When Y5Ni2Pt [I4/mcm] is calculated with r²SCAN, the energy above hull (E_hull) is 34 meV atom⁻¹, the cohesive energy is 4.98 eV atom⁻¹, the N(EF) is 1.00 per eV per atom, the unrenormalized Sommerfeld coefficient γ0 is 18.96 mJ/(mol K²), the mass per unit volume is 6.79 g/cm3 and the energy of formation including the spin-orbit interaction is -0.532 eV atom⁻¹.
When Sr2Ca4Bi3F2 [I4/mmm, No. 139] is calculated with r²SCAN+rVV10, the energy above hull (E_hull) is 78 meV atom⁻¹, the cohesive energy is 3.88 eV atom⁻¹, the N(EF) is 0.49 per eV per atom, the unrenormalized Sommerfeld coefficient γ0 is 12.6 mJ/(mol K²), the mass per unit volume is 5.43 g/cm3 and the energy of formation including the spin-orbit interaction is -1.850 eV atom⁻¹.
We ran r²SCAN on Li7FeN4 [P2_1/m, No. 11] and found that its energy above hull (E_hull) is 0.0 meV atom⁻¹, its cohesive energy is 3.42 eV atom⁻¹, its N(EF) is 0.17 per eV per atom, its unrenormalized Sommerfeld coefficient γ0 is 4.9 mJ/(mol K²) and its mass per unit volume is 2.48 g/cm3.
We ran r²SCAN on Hf2MoPt [P4/mmm, No. 123] and found that its energy above hull (E_hull) is 9 meV atom⁻¹, its cohesive energy is 6.68 eV atom⁻¹, its N(EF) is 0.62 per eV per atom, its unrenormalized Sommerfeld coefficient γ0 is 5.84 mJ/(mol K²), its mass per unit volume is 14.93 g/cm3 and its energy of formation including the spin-orbit interaction is -0.672 eV atom⁻¹.
We ran r²SCAN on CoNi [R-3m, No. 166] and found that its energy above hull (E_hull) is 35 meV atom⁻¹, its cohesive energy is 4.68 eV atom⁻¹, its N(EF) is 0.91 per eV per atom, its unrenormalized Sommerfeld coefficient γ0 is 4.32 mJ/(mol K²) and its mass per unit volume is 9.22 g/cm3.
When ZrTi3Ge2 [I4mm, No. 107] is calculated with r²SCAN, the energy above hull (E_hull) is 34 meV atom⁻¹, the cohesive energy is 5.30 eV atom⁻¹, the N(EF) is 0.55 per eV per atom, the unrenormalized Sommerfeld coefficient γ0 is 7.80 mJ/(mol K²) and the mass per unit volume is 6.06 g/cm3.
When GdPdIn2 [Cmcm, No. 63] is calculated with r²SCAN, the energy above hull (E_hull) is 0.0 meV atom⁻¹, the cohesive energy is 3.97 eV atom⁻¹, the N(EF) is 0.42 per eV per atom, the unrenormalized Sommerfeld coefficient γ0 is 4.00 mJ/(mol K²) and the mass per unit volume is 9.19 g/cm3.
When LaMg2Au2Zn2 [R-3m, No. 166] is calculated with r²SCAN, the energy above hull (E_hull) is 40 meV atom⁻¹, the cohesive energy is 2.98 eV atom⁻¹, the N(EF) is 0.66 per eV per atom, the unrenormalized Sommerfeld coefficient γ0 is 10.92 mJ/(mol K²), the mass per unit volume is 8.06 g/cm3 and the energy of formation including the spin-orbit interaction is -0.553 eV atom⁻¹.
We ran r²SCAN on SrAuSn2 [Cmcm, No. 63] and found that its energy above hull (E_hull) is 10 meV atom⁻¹, its cohesive energy is 3.54 eV atom⁻¹, its N(EF) is 0.32 per eV per atom, its unrenormalized Sommerfeld coefficient γ0 is 3.00 mJ/(mol K²), its mass per unit volume is 7.84 g/cm3 and its energy of formation including the spin-orbit interaction is -0.611 eV atom⁻¹.
We ran r²SCAN on NiPt2Ag [R3m] and found that its energy above hull (E_hull) is 26 meV atom⁻¹, its cohesive energy is 4.80 eV atom⁻¹, its N(EF) is 0.69 per eV per atom, its unrenormalized Sommerfeld coefficient γ0 is 6.52 mJ/(mol K²), its mass per unit volume is 15.61 g/cm3 and its energy of formation including the spin-orbit interaction is -0.067 eV atom⁻¹.
We ran r²SCAN+rVV10 on Co2TeSe3 [C2/m] and found that its energy above hull (E_hull) is 51 meV atom⁻¹, its cohesive energy is 3.70 eV atom⁻¹, its N(EF) is 0.48 per eV per atom, its unrenormalized Sommerfeld coefficient γ0 is 6.84 mJ/(mol K²), its mass per unit volume is 7.04 g/cm3 and its energy of formation including the spin-orbit interaction is -0.271 eV atom⁻¹.
When BaSr4Mg [P4/mmm, No. 123] is calculated with r²SCAN, the energy above hull (E_hull) is 21 meV atom⁻¹, the cohesive energy is 1.83 eV atom⁻¹, the N(EF) is 0.74 per eV per atom, the unrenormalized Sommerfeld coefficient γ0 is 10.44 mJ/(mol K²) and the mass per unit volume is 2.73 g/cm3.
When Cu6MgOF11 [P1, No. 1] is calculated with r²SCAN, the energy above hull (E_hull) is 111 meV atom⁻¹, the cohesive energy is 3.86 eV atom⁻¹, the N(EF) is 0.32 per eV per atom, the unrenormalized Sommerfeld coefficient γ0 is 14.1 mJ/(mol K²) and the mass per unit volume is 4.74 g/cm3.
We ran r²SCAN on SrIr2GaGe [P4/nmm, No. 129] and found that its energy above hull (E_hull) is 8 meV atom⁻¹, its cohesive energy is 5.24 eV atom⁻¹, its N(EF) is 0.35 per eV per atom, its unrenormalized Sommerfeld coefficient γ0 is 4.15 mJ/(mol K²), its mass per unit volume is 10.88 g/cm3 and its energy of formation including the spin-orbit interaction is -0.667 eV atom⁻¹.
We ran r²SCAN on SrMg6Ga2 [P4/mmm, No. 123] and found that its energy above hull (E_hull) is 3 meV atom⁻¹, its cohesive energy is 2.18 eV atom⁻¹, its N(EF) is 0.35 per eV per atom, its unrenormalized Sommerfeld coefficient γ0 is 7.38 mJ/(mol K²) and its mass per unit volume is 2.93 g/cm3.
When Y2Rh4Ga3Al [P-4m2, No. 115] is calculated with r²SCAN, the energy above hull (E_hull) is 61 meV atom⁻¹, the cohesive energy is 5.11 eV atom⁻¹, the N(EF) is 0.46 per eV per atom, the unrenormalized Sommerfeld coefficient γ0 is 10.9 mJ/(mol K²) and the mass per unit volume is 7.74 g/cm3.